Computed values

brownmillerite Sr$_2$Co$_2$O$_5$ in Pnma, #62 was studied in r2SCAN+U, where its total magnetic moment per formula unit equals 0.00 μB.
Within HSE06, MnAlSi in P4/nmm, #129 is found to have a total magnetic moment per formula unit of 3.31 μB.
Within r2SCAN+rVV10, Cs$_2$AgAuCl$_6$ in P$\bar{1}$, #2 is found to have a total magnetic moment per formula unit of 0.00 μB.
Within rSCAN, CuGe$_2$Pb$_3$O$_6$ in P4mm, #99 is found to have a total magnetic moment per formula unit of 0.12 μB.
MnPt$_3$Se$_8$ in C2/m, #12 was studied in PBEsol+SOC (remark: another spin order may be lower), where its total magnetic moment per formula unit equals 2.90 μB.
Within r2SCAN+rVV10, Ni$_6$AgBi in P4/mmm, #123 (remark: doubtful; another spin order may be lower) is found to have a total magnetic moment per formula unit of 2.25 μB.
Fe$_3$CoPtNi$_7$ in Pmmm, #47 was studied in BLYP (remark: another spin order may be lower), where its total magnetic moment per formula unit equals 15.17 μB.
TiPtCu$_2$ in I4/mmm, #139 was studied in r2SCAN, where its total magnetic moment per formula unit equals 0.00 μB.
NaY11Zr3TcO24 in P1 was studied in r2SCAN (remark: the magnetic order is undecided), where its total magnetic moment per formula unit equals 5.00 μB.
In$_3$AsP$_2$ in Cc, #9 was studied in r2SCAN+rVV10, where its total magnetic moment per formula unit equals 0.00 μB.
NaYTeSe in P3m1 was studied in r2SCAN+rVV10, where its total magnetic moment per formula unit equals 0.00 μB.
Sc$_3$CrS$_6$ in R$\bar{3}$, #148 was studied in r2SCAN, where its total magnetic moment per formula unit equals 3.0 μB.